Simulation summary

tetragonal Y₂Pt₄InSi₃ in P4̄m2 by r2SCAN => states at the Fermi level 0.49 per eV per atom
cubic SrMo₄O₁₂ in Im3̄m by r2SCAN+U => states at the Fermi level 0.17 per eV per atom
Ni2Rh2IrPt2 in C2/m by r2SCAN => states at the Fermi level 1.22 per eV per atom
monoclinic Ba₂RhZn in P2₁/m by r2SCAN => states at the Fermi level 0.51 per eV per atom
monoclinic La₆As₅F in C2/m by r2SCAN+rVV10 => states at the Fermi level 0.32 per eV per atom
rhombohedral Ba₂Pd₆SnAs in R3̄m by r2SCAN => states at the Fermi level 0.43 per eV per atom
rhombohedral Ra₄YIr₃O₁₂ in R3̄m by r2SCAN => states at the Fermi level 0.37 per eV per atom
ZrCoAl4 in Pmma by r2SCAN => states at the Fermi level 0.63 per eV per atom
cubic NpNi₄Hg in F4̄3m by r2SCAN => states at the Fermi level 0.46 per eV per atom
hexagonal Mg₂PtSi in P6₃/mmc by r2SCAN => states at the Fermi level 0.20 per eV per atom
tetragonal Ca₂NiIr₃Ga₄ in P4̄m2 by r2SCAN => states at the Fermi level 0.34 per eV per atom
Ta2WMo3 in Cmmm by r2SCAN => states at the Fermi level 0.46 per eV per atom
orthorhombic Ca₂RhCuIn in Imm2 by r2SCAN => states at the Fermi level 0.55 per eV per atom
triclinic Pd₄Au₇ in P1̄ by r2SCAN => states at the Fermi level 0.29 per eV per atom
GdScGeH in I4/mmm by r2SCAN => states at the Fermi level 0.31 per eV per atom
orthorhombic TiSi₂ in Pnma by r2SCAN => states at the Fermi level 0.16 per eV per atom
Hf8Pd3Ag in P4/mmm by r2SCAN => states at the Fermi level 0.54 per eV per atom
orthorhombic CoInPaS₃ in Cmcm by r2SCAN => states at the Fermi level 0.22 per eV per atom
BaAuGeTe3 in P21/m by r2SCAN+rVV10 => states at the Fermi level 0.55 per eV per atom
TaRu2 in Pnma by r2SCAN => states at the Fermi level 0.62 per eV per atom
rhombohedral Y₄Cu₂AuZn in R3̄m by r2SCAN => states at the Fermi level 0.58 per eV per atom
tetragonal MnRh₁₂Pt₃ in P4/mmm by r2SCAN => states at the Fermi level 1.32 per eV per atom
Ni9Al2Sb in P4/mmm by r2SCAN => states at the Fermi level 0.48 per eV per atom
hexagonal MgMn₆P₄ in P6̄m2 by r2SCAN => states at the Fermi level 0.41 per eV per atom